Q: What does HSE06 give for triclinic GaSbSSe3 (space group P1)?
A: The unit cell volume (Z = 1) is 181.0 Å³.

Task: estimate the SevenNet-l3i5 (machine-learned potential) result for rhombohedral indium gallium magnesium selenide InGaMgSe4 (space group R3m).
Answer: volume of the conventional unit cell (hexagonal axes, 21 atoms) 581.1 Å³ and volume per atom 27.67 Å³

Q: What does r2SCAN+D3(BJ) give for hexagonal RbBC (space group P6_3/mmc)?
A: The cell volume V (6 atoms) is 76.24 Å³.

Task: estimate the MEAM (force field) result for NiCu (space group C2/m).
Answer: unit cell volume (8 atoms) 90.78 Å³ and volume per atom 11.35 Å³

Q: What does PBEsol give for rhombohedral ZrSeH2 (space group R3m)?
A: The volume of the conventional unit cell (hexagonal axes) is 143.2 Å³ and the number of atoms in the cell is 12.

Q: What does r2SCAN give for triclinic WMo intermetallic (space group P-1)?
A: The unit-cell volume is 252.5 Å³ and the number of formula units Z is 8.

Task: estimate the PET-OMat-S (machine-learned potential) result for tetragonal Ga2Cu intermetallic (space group P4/mmm).
Answer: conventional cell volume 51.14 Å³ and number of formula units Z 1

Q: What does rMS-RPBEl give for Ca3Ag2Al (space group P4/mmm)?
A: The conventional cell volume is 159.7 Å³ and the number of formula units Z is 1.

Task: estimate the r2SCAN result for monoclinic copper mercury gallium selenide CuHg2GaSe4 (space group Cm).
Answer: volume of the unit cell 408.3 Å³ and number of atoms in the cell 16

Task: estimate the r2SCAN result for trigonal InGaPBi (space group P3m1).
Answer: unit cell volume (4 atoms) 114.6 Å³ and volume per atom 28.64 Å³

Q: What does r2SCANh give for tetragonal Ga4NP2As (space group I-42m)?
A: The volume of the conventional unit cell is 288.1 Å³, the number of formula units Z is 2 and the volume per atom is 18.01 Å³.

Q: What does LDA give for tetragonal TaFeNi2 intermetallic (space group P4/mmm)?
A: The unit-cell volume (Z = 1) is 45.93 Å³.